When rutile tungsten(IV) oxide(101) surface (film thickness 4.7 Å) is calculated with DFT-r2SCAN, the work function is 3.86 eV. When WO2 (P21/c) is measured, the work function is 4.95 eV.
When monoclinic La$_{3}$Y$_{2}$ScTe$_{6}$(11$\bar{2}$) surface in C2/m (outermost layer La$_{3}$Y$_{2}$ScTe$_{6}$, subsurface La$_{3}$Y$_{2}$ScTe$_{6}$) is calculated with r2SCAN+rVV10, the work function is 3.16 eV.
We ran DFT-r2SCAN on tetragonal ScCr$_{2}$Ga$_{4}$(101) surface in I4/mmm (film thickness 3.9 Å) (remark: doubtful: the cell's symmetry or starting geometry may have kept it from a lower structure) and found that its work function is 4.56 eV.
When cubic Mg$_{3}$GeN(110) surface in Pm$\bar{3}$m (outermost layer half a plane of Mg, subsurface MgGeN) is calculated with DFT-r2SCAN, the work function is 3.24 eV.
We ran HSE12s on monoclinic ScCr$_{2}$Te$_{4}$(110) surface in C2/m (film thickness 11.3 Å) and found that its work function is 5.12 eV.
When hexagonal Sc$_{2}$Fe$_{3}$Co(0001) surface in P6$_{3}$/mmc is calculated with DFT-r2SCAN, the work function is 3.01 eV.
We ran DFT-r2SCAN on the (111) surface of LiTiGa6 in P4/mmm and found that its work function is 4.13 eV.
We ran DFT-r2SCAN on the (11-20) surface of CuSiAsS in P3m1 and found that its work function is 4.77 eV.
We ran DFT-r2SCAN on monoclinic PdPtZn(10$\bar{1}$) surface in Pm (outermost layer Pd, subsurface Pt) and found that its work function is 5.13 eV.
We ran DFT-r2SCAN on the (001) surface of Fe3Ir in P4/mmm (ending in half a plane of Fe over FeIr) and found that its work function is 3.76 eV.
We ran DFT-r2SCAN on hexagonal Ba$_{5}$Mg$_{18}$Si$_{13}$(11$\bar{2}$0) surface in P$\bar{6}$2m (outermost layer Mg, subsurface 2 Si and 2 Mg) and found that its work function is 3.46 eV.
We ran DFT-r2SCAN on hexagonal LaAg$_{3}$Zn$_{2}$(10$\bar{1}$0) surface in P6$_{3}$/mmc (film thickness 7.9 Å) (remark: doubtful: the cells may differ in a second way, such as a distortion that only some of them made, so their differences needn't come from the stated change) and found that its work function is 4.16 eV.
We ran DFT-r2SCAN on orthorhombic Sc$_{4}$ZrN$_{5}$(010) surface in Cmmm and found that its work function is 2.48 eV.
We ran DFT-r2SCAN on the (130) surface of MgRh2P in Cmcm and found that its work function is 4.37 eV.
When the (10-11) surface of SrPd3Al2 in P6/mmm (ending in Al over Pd) is calculated with DFT-r2SCAN, the work function is 4.24 eV.
When cubic CaCr$_{2}$Al$_{20}$(111) surface in Fd$\bar{3}$m (outermost layer Ca, subsurface 3 Al) is calculated with DFT-r2SCAN, the work function is 3.52 eV.